DFT results

Crystal & Symmetry & Theory & Remark & Result \\
\hline
monoclinic Mn2YH & C2, no. 5 & r²SCAN & - & magnetic moment per formula unit 0.00 μB \\
CaAlSi & P6$_3$/mmc & r2SCAN+rVV10 & - & total spin moment 0.00 μB/formula unit \\
KTiF$_4$ & P4/mmm & r2SCAN+U & - & magnetic moment 0.00 μB per formula unit \\
Sr$_3$Tm$_2$Si$_5$ & P2$_1$/m & r²SCAN & 4f moments left out; the magnetic order is undecided & total spin moment per formula unit 0.22 μB \\
GeAsS3Cl & P-3 & HSE06+D3 & - & total spin moment 0.00 μB per formula unit \\
Y$_4$CoSi$_2$ & P2$_1$ & r²SCAN & - & total magnetic moment 0.00 μB per formula unit \\
ScAl$_2$CON & P6$_3$mc & r²SCAN & - & magnetic moment per formula unit 0.00 μB \\
MoN12 & R-3 & r²SCAN & - & total magnetic moment per formula unit 0.00 μB \\
Cs$_2$Li$_3$InS$_4$ & I$\bar{4}$2d & r²SCAN & - & net magnetic moment 0.00 μB/formula unit \\
AgCrSSe & R3m & mBJ & another spin order may be lower & magnetic moment 3.0 μB per formula unit \\
Sn2SI2 & R-3m & rev-vdW-DF2 & - & total magnetic moment 0.00 μB per formula unit \\
CsSrBi & P4/nmm & HSEsol & - & total magnetic moment 0.00 μB/formula unit \\
Ti$_3$Ir$_2$CoAl$_3$ & P$\bar{6}$2m & BLYP & - & total magnetic moment 0.42 μB per formula unit \\
Sr$_2$CoGeSi$_2$ & Fmmm & PBE & - & magnetic moment per formula unit 0.00 μB \\
SrPbP$_2$Se$_6$ & P2$_1$ & r2SCAN+rVV10 & - & net moment 0.00 μB/formula unit \\
NiCoSe$_2$ & R$\bar{3}$m & r²SCAN & another spin order may be lower & total magnetic moment 0.76 μB per formula unit \\
NaV$_2$O$_4$ & I4$_1$/amd & r²SCAN & - & total magnetization per formula unit 3.00 μ_B \\
CuPdVO$_6$ & P2$_1$/m & r²SCAN & - & total magnetization per formula unit 0.00 μ_B \\
BaSc7Sb4S4 & Pmmm & PBEsol & - & total magnetic moment 0.00 μB per formula unit \\
LaB2C2 & P4/mbm & r²SCAN & - & total spin moment 0.00 μB/formula unit \\
NiCoScF$_7$ & Cc & r2SCAN+U+rVV10 & - & magnetic moment 0.00 μB/formula unit \\
AlTe & P-6m2 & r²SCAN & - & total magnetization per formula unit 0.00 μ_B \\
SrCa$_3$Cr$_4$O$_8$ & Pmm2 & r2SCAN+U & - & total magnetic moment 0.00 μB per formula unit \\
BaHf20Se12 & P2/m & r²SCAN & - & net magnetic moment 0.00 μB/formula unit \\
NaLiMgMn3O8 & R3m & PBE & another spin order may be lower & total spin moment per formula unit 9.00 μB \\
Cs$_8$Zr$_4$SbF$_{21}$ & P1 & r²SCAN & - & total magnetic moment 0.00 μB per formula unit \\
Ho$_5$BeS$_4$ & I4/m & r²SCAN & 4f moments left out & total spin moment per formula unit 0.00 μB \\
Nd$_2$SbTe$_3$ & P4mm & r2SCAN+rVV10 & 4f moments left out & magnetic moment per formula unit 0.00 μB \\
CaAuCd & P$\bar{6}$2m & r²SCAN & - & total magnetic moment 0.00 μB/formula unit \\
MgGeTeO$_6$ & P312 & r²SCAN & - & net magnetic moment 0.00 μB/formula unit \\
TaMo$_5$HTe$_8$ & P$\bar{1}$ & r²SCAN & - & magnetic moment 0.00 μB per formula unit \\
RbLiS & P4/nmm & r²SCAN & - & total magnetic moment 0.00 μB per formula unit \\